{"compound": "Na3PmCl6", "space_group": "R3, rhombohedral", "method": "r²SCAN+rVV10", "hole effective mass mh* in the (001) plane [m_0]": 10, "hole effective mass along [001] [m_0]": 6.9}
{"compound": "KPb2SbCl8", "space_group": "P2/m, monoclinic", "method": "r²SCAN+rVV10", "effective hole mass 9° away from the [101] direction [m_0]": 0.56, "effective hole mass 10° away from the [10−1] direction [m_0]": 1.1, "hole effective mass along the b axis [m_0]": 1.3}
{"compound": "Rb2FeSbF6", "space_group": "I4/mmm, tetragonal", "method": "r²SCAN+U", "hole effective mass mh* in the (001) plane [m_0]": 20, "hole effective mass along [001] [m_0]": 1.8}
{"compound": "Rb2Te", "space_group": "P63/mmc, hexagonal", "method": "r²SCAN+rVV10", "hole effective mass mh* in the (001) plane [m_0]": 1.3, "hole effective mass along [001] [m_0]": 0.34}
{"compound": "Cs3MnO4", "space_group": "Imm2, orthorhombic", "method": "r²SCAN+U", "hole effective mass along a [m_0]": 7.2, "hole effective mass along the b axis [m_0]": 12, "hole effective mass along [001] [m_0]": 15}
{"compound": "AgCuCl4", "space_group": "C2/c, monoclinic", "method": "r²SCAN+rVV10", "hole effective mass along a [m_0]": 0.71, "hole effective mass along the b axis [m_0]": 4.2}
{"compound": "Rb3Li2UBr9", "space_group": "P-3m1, trigonal", "method": "r²SCAN+U", "hole effective mass mh* in the (001) plane [m_0]": 2.8, "hole effective mass along [001] [m_0]": 7.3}
{"compound": "RaSiAs2", "space_group": "I-42d", "method": "r²SCAN+rVV10", "hole effective mass mh* in the (001) plane [m_0]": 0.82, "hole effective mass along [001] [m_0]": 0.22}
{"compound": "CsAgF2", "space_group": "Cmcm", "method": "r²SCAN", "hole effective mass along [001] [m_0]": 1.0, "hole effective mass along a [m_0]": 6.8}
{"compound": "GaCr3Se5", "space_group": "C2/m", "method": "r²SCAN", "hole effective mass along [001] [m_0]": 0.85, "mh* normal to the bc plane [m_0]": 1.7, "hole effective mass along the b axis [m_0]": 3.1}
{"compound": "Na3PtSc3O8", "space_group": "R-3m, rhombohedral", "method": "r²SCAN", "hole effective mass mh* in the (001) plane [m_0]": 1.9, "hole effective mass along [001] [m_0]": 13}
{"compound": "SrSc2O4", "space_group": "Cmcm, orthorhombic", "method": "r²SCAN", "hole effective mass along [001] [m_0]": 1.8, "hole effective mass along a [m_0]": 5.0, "hole effective mass along the b axis [m_0]": 10}
{"compound": "NaCa4F10", "space_group": "C2/m, monoclinic", "method": "r²SCAN", "effective hole mass 29° away from the [10−1] direction [m_0]": 1.1, "hole effective mass along the b axis [m_0]": 7.4, "effective hole mass 15° away from the [101] direction [m_0]": 9.7}
{"compound": "Ra2La2Fe4O11", "space_group": "Cmmm", "method": "r²SCAN+U", "hole effective mass along [001] [m_0]": 1.4, "hole effective mass along a [m_0]": 1.6, "hole effective mass along the b axis [m_0]": 43}
{"compound": "Ba2BiV3O11", "space_group": "P21/c", "method": "r²SCAN", "hole effective mass along the b axis [m_0]": 5.7, "hole effective mass along a [m_0]": 8.7}
{"compound": "LiInBr4", "space_group": "P-42c, tetragonal", "method": "r²SCAN+rVV10", "hole effective mass mh* in the (001) plane [m_0]": 3.1, "hole effective mass along [001] [m_0]": 3.1}
{"compound": "Sr5Sn2As6", "space_group": "Pbam", "method": "r²SCAN+rVV10", "hole effective mass along [001] [m_0]": 0.18, "hole effective mass along the b axis [m_0]": 1.7, "hole effective mass along a [m_0]": 4.5}
{"compound": "KAgHfSeS2", "space_group": "P21/m, monoclinic", "method": "r²SCAN", "hole effective mass along the b axis [m_0]": 0.32, "effective hole mass 2° away from the [101] direction [m_0]": 1.2, "effective hole mass 7° away from the [10−1] direction [m_0]": 12}
{"compound": "KTaTeO6", "space_group": "P-31c, trigonal", "method": "r²SCAN", "hole effective mass mh* in the (001) plane [m_0]": 6.5, "hole effective mass along [001] [m_0]": 18}
{"compound": "NaGa(CO3)2", "space_group": "R-3", "method": "r²SCAN", "hole effective mass mh* in the (001) plane [m_0]": 4.0}
{"compound": "W3MoSe2S6", "space_group": "P-6m2, hexagonal", "method": "r²SCAN+rVV10", "hole effective mass mh* in the (001) plane [m_0]": 0.65, "hole effective mass along [001] [m_0]": 2.4}
{"compound": "RbSr2SbO5", "space_group": "Immm", "method": "r²SCAN", "hole effective mass along the b axis [m_0]": 1.7, "hole effective mass along [001] [m_0]": 6.0, "hole effective mass along a [m_0]": 15}
{"compound": "AgMo3O6(PO4)2", "space_group": "P21/m, monoclinic", "method": "r²SCAN+U", "hole effective mass along the b axis [m_0]": 2.0, "hole effective mass at 6° from the normal to the bc plane [m_0]": 18, "hole effective mass mh* at 6° from [001] [m_0]": 29}
{"compound": "C11H10N4O3", "space_group": "P-1, triclinic", "method": "r²SCAN+rVV10", "effective hole mass 12° away from the [110] direction [m_0]": 4.0, "effective hole mass 2° away from the [1−1−1] direction [m_0]": 9.4}
{"compound": "C7H8N2O2", "space_group": "P-1, triclinic", "method": "r²SCAN+rVV10", "hole eff. mass (18° from a) [m_0]": 1.7, "effective hole mass 13° away from the [111] direction [m_0]": 6.4}
{"compound": "CeSe2Cl2", "space_group": "C2/m, monoclinic", "method": "r²SCAN+rVV10", "effective hole mass mh parallel to [101] [m_0]": 0.89, "effective hole mass mh parallel to [10−1] [m_0]": 8.2}
{"compound": "RbNa2Ge2Br7", "space_group": "Imm2, orthorhombic", "method": "r²SCAN+rVV10", "hole effective mass along a [m_0]": 0.13, "hole effective mass along [001] [m_0]": 0.36}
{"compound": "NaLiCd2F6", "space_group": "R3, rhombohedral", "method": "r²SCAN", "hole effective mass mh* in the (001) plane [m_0]": 4.4, "hole effective mass along [001] [m_0]": 3.2}
{"compound": "C8H4FNO2", "space_group": "P21/c, monoclinic", "method": "r²SCAN+rVV10", "hole effective mass along a [m_0]": 7.0, "hole effective mass along the b axis [m_0]": 42}
{"compound": "C12H8F3N3O", "space_group": "P-1, triclinic", "method": "r²SCAN+rVV10", "effective hole mass 6° away from the [011] direction [m_0]": 1.8, "hole effective mass at 7° from the normal to the bc plane [m_0]": 1.9}
{"compound": "K2TeCl6", "space_group": "P21/c", "method": "r²SCAN+rVV10", "effective hole mass along a direction tilted 6° from the normal to the a–b plane [m_0]": 1.6, "hole effective mass along the b axis [m_0]": 5.0, "hole eff. mass (6° from a) [m_0]": 5.7}
{"compound": "BiTiWO6", "space_group": "C2, monoclinic", "method": "r²SCAN+U", "hole effective mass at 9° from the normal to the bc plane [m_0]": 3.1, "hole effective mass along the b axis [m_0]": 7.0, "hole effective mass mh* at 9° from [001] [m_0]": 7.3}